## CrGaO3 (C2/c)
r2SCAN+U results
second-order elastic constant C46: 14.9 GPa

## CuInLa2Se5 (Pnma)
r2SCAN results
second-order elastic constant C11: 105 GPa
second-order elastic constant C12: 48.4 GPa
second-order elastic constant C13: 46.6 GPa
second-order elastic constant C22: 134 GPa
second-order elastic constant C23: 48.5 GPa
second-order elastic constant C33: 98.4 GPa

## Fe2ScSnO6 (P1)
r2SCAN+U results
second-order elastic constant C24: 4.6 GPa
second-order elastic constant C25: -1.9 GPa
second-order elastic constant C26: -3.0 GPa
second-order elastic constant C34: -1.7 GPa
second-order elastic constant C35: 5.6 GPa
second-order elastic constant C36: -0.7 GPa

## Cu2HgSSiTe3 (Cm)
r2SCAN+rVV10 results
second-order elastic constant C44: 33.3 GPa
second-order elastic constant C55: 33.3 GPa
second-order elastic constant C66: 16.5 GPa
second-order elastic constant C15: -0.5 GPa
second-order elastic constant C25: -0.6 GPa
second-order elastic constant C35: -3.0 GPa

## F6SrW (P-1)
r2SCAN+U results
second-order elastic constant C45: -8.4 GPa
second-order elastic constant C46: -2.8 GPa
second-order elastic constant C56: -12.3 GPa

## MgSe2Zn (Cm)
r2SCAN+rVV10 and r2SCAN results
second-order elastic constant C46: 7.1 GPa

## AlFeGa (Pmmm)
r2SCAN results
second-order elastic constant C11: 331 GPa
second-order elastic constant C12: 56.9 GPa
second-order elastic constant C13: 31.2 GPa
second-order elastic constant C22: 258 GPa
second-order elastic constant C23: -0.8 GPa
second-order elastic constant C33: 253 GPa

## AuPSn2 (R-3m)
r2SCAN results
second-order elastic constant C11: 116 GPa
second-order elastic constant C12: 41.3 GPa
second-order elastic constant C13: 65.9 GPa
second-order elastic constant C33: 137 GPa
second-order elastic constant C44: 51.8 GPa
second-order elastic constant C14: 16.5 GPa

## Mo2O13P3 (P-1)
r2SCAN+U results
second-order elastic constant C24: 8.5 GPa
second-order elastic constant C25: -0.3 GPa
second-order elastic constant C26: 1.2 GPa
second-order elastic constant C34: 6.3 GPa
second-order elastic constant C35: 11.1 GPa
second-order elastic constant C36: -11.8 GPa

## Ag4BaCa2 (Immm)
r2SCAN results
second-order elastic constant C11: 43.5 GPa
second-order elastic constant C12: 29.4 GPa
second-order elastic constant C13: 26.1 GPa
second-order elastic constant C22: 61.5 GPa
second-order elastic constant C23: 35.1 GPa
second-order elastic constant C33: 65.1 GPa

## KLaP2S6 (P2_1/c)
r2SCAN results
second-order elastic constant C11: 33.2 GPa
second-order elastic constant C12: 15.8 GPa
second-order elastic constant C13: 12.8 GPa
second-order elastic constant C22: 42.0 GPa
second-order elastic constant C23: 24.0 GPa
second-order elastic constant C33: 56.4 GPa

## Nb5S2 (C2/c)
r2SCAN results
second-order elastic constant C46: 7.3 GPa